{"compound": "CCo2ScSi", "space_group": "Cmcm, no. 63", "method": "DFT-r2SCAN", "states at the Fermi level [per eV per atom]": 0.30}